DFT results

trigonal silica(10-10) on a platinum(111) substrate; r2SCAN+rVV10 (remark: an idealized interface; this method failed its lab check); inverse interface capacitance with frozen ions: -3.4 m²/F; added equivalent oxide thickness with frozen ions: -1.2 Å